In experiments on SrB4O7 (Pmn21), the formation enthalpy is -3332.6 kJ/mol (orthorhombic, 298 K).
Task: estimate the r²SCAN result for SrB4O7 (Pmn2_1).
Answer: formation energy per atom -2.82 eV per atom

Q: What does r²SCAN give for Zr4CuZn (I422)?
A: The unscreened free-carrier plasma energy ħω_p is 3.03 eV, the minimum unscreened ħω_p over polarizations is 2.69 eV, the lowest plasmon energy is 16.11 eV, the −ε′/ε″ (633 nm) is 0.45, the opaque-surface solar absorptance α_sol is 35 % and the T_lum (film thickness 10 nm) is 22 %.

Task: estimate the r2SCAN+SOC result for conduction electrons in CdCu2SiTeSe3 (Cm) (remark: The undoped crystal's own electrons and holes change the coefficient by 10 μV/K or more up to 10¹⁸ per cm³ at 900 K, and the second set's often at heavier doping and lower temperature too. Those values hang on the gap, and on giving electrons and holes the same relaxation time. r2SCAN usually makes a gap too narrow. HSE06 gives these bands a gap of 1.28 eV).
Answer: maximum S²σ/τ at 300 K 2.1 ×10¹⁰ W/(m K² s), maximum S²σ/τ at 600 K 8.3 ×10¹⁰ W/(m K² s) and maximum S²σ/τ at 900 K 18 ×10¹⁰ W/(m K² s)

Task: estimate the r2SCAN with HSE06 band edges result for MoNi4 on a SiGe(100) substrate (remark: this method failed its lab check).
Answer: φBn 0.67 eV and φBp 0.37 eV

Q: What does Boltzmann equation in r2SCAN+rVV10, with Hg's mass set to 112.4 give for HgMg2Se3 (Cc) (temperature: 300, mass of: Hg, mass: 112.4)?
A: The r2SCAN BTE 4ph share of heat-carrying phonon scattering at T = 300 K with mass substitution on one element is 28.3 %, the κ-weighted median phonon MFP at 300 K with mass substitution on one element (Boltzmann transport, r2SCAN meta-GGA) is 44.2 nm, the a-axis lattice thermal conductivity κ_lat at 300 K with mass substitution on one element (r2SCAN, phonon BTE) is 1.66 W/mK, the b-direction κph at 300 K from the Peierls–Boltzmann equation at the r²SCAN level, with one element assigned a different atomic mass is 1.47 W/mK and the r²SCAN Boltzmann transport lattice thermal conductivity κ_lat along c at 300 K with an artificial mass for one element is 1.80 W/mK.

Q: What does r2SCAN+U give for MoMg2Na3O6 (C2/m)?
A: The magnetization M is 0.00 Bohr magnetons per atom.

Task: estimate the r²SCAN result for CrAl2GaS6 (C2/c).
Answer: bulk modulus K 84 GPa

Q: What does r2SCAN+SOC give for TlNbOBr4 (C2)?
A: The ratio of electrical conductivity to relaxation time at 600 K without doping is 4.4e-05 ×10¹⁸ per Ω m s and the ratio of electrical conductivity to relaxation time at 900 K without doping is 0.0041 ×10¹⁸ per Ω m s.